DFT results

ScSiS in P4/nmm by PBEsol => cell volume (6 atoms) 100.4 Å³
copper gallium diselenide in Pmn2₁ by LDA => cell volume (8 atoms) 169.3 Å³
V₆C₃B in R3 by PET-OMAD-S (machine-learned potential) => cell volume (hexagonal axes) 305.1 Å³, number of atoms in the cell 30
ordered FeGa₀.₆Al₀.₄ in C2/m by PBE => cell volume 253.4 Å³, number of atoms in the cell 20
CoMnFeCrN₄ in P3m1 by r²SCAN => cell volume 74.32 Å³, number of atoms in the cell 8
CoPdGe in P3m1 by PBE => cell volume 42.15 Å³, number of atoms in the cell 3, volume per atom 14.05 Å³
Sr2VMnO6 in P4/mmm by CHGNet 0.3.0 (machine-learned potential) => cell volume 119.4 Å³, number of atoms in the cell 10
MgRh₆As₄ in P6̄m2 by r²SCAN => cell volume (Z = 1) 166.7 Å³, volume per atom 15.15 Å³
Y4Rh3Pd in P4/mmm by LDA => cell volume 153.2 Å³, number of atoms in the cell 8
AlGaSeS in Pm by LDA => cell volume 179.0 Å³, number of formula units Z 2, volume per atom 22.38 Å³
C₃FN in P2₁/m by PET-OMAD-S+D3(BJ) (machine-learned potential) => cell volume (Z = 2) 159.3 Å³
K₄FeCrO₈ in P2₁/m by r2SCAN+U => cell volume 458.4 Å³, number of formula units Z 2